SrPb₂PtO₆ (#14)
functional: DFT (r2SCAN)
calculated electronic band gap E_g with SOC included: 0.00 eV

RbK3Tl4Cl8 (R-3m)
functional: hybrid DFT (HSE06)
calculated electronic band gap E_g with SOC included: 4.29 eV

Mg₂HfZn₉ (#166)
functional: DFT (r2SCAN)
calculated electronic band gap E_g with SOC included: 0.00 eV

MnPd₁₂Bi₃ (#123)
functional: DFT (r2SCAN)
calculated electronic band gap E_g with SOC included: 0.00 eV

Mg₁₅PbSn₁₆P₃₂ (#82)
functional: r2SCANh
calculated electronic band gap E_g with SOC included: 1.06 eV
ρ_calc: 3.57 g cm⁻³
energy above the lowest-energy combination of other phases: 21 meV atom⁻¹

Ba₄Nb₁.₇₅Ta₀.₂₅O₉ (#176), configurationally random alloy
functional: hybrid DFT (HSE06)
calculated electronic band gap E_g with SOC included: 5.18 eV
calculated bandgap bowing coefficient b: 0.20 eV

Ir₃Ge₄ (#12)
functional: DFT (r2SCAN)
calculated electronic band gap E_g with SOC included: 0.00 eV

Hf₂Mn₃Ga (#194)
functional: DFT (r2SCAN)
calculated electronic band gap E_g with SOC included: 0.00 eV

Cu₄AuSb (#216)
functional: hybrid DFT (HSE06)
calculated electronic band gap E_g with SOC included: 0.00 eV